With rVV10, we obtain for InBiSeTe2 (R3m) a unit-cell volume (hexagonal axes, Z = 3) of 487.6 Å³.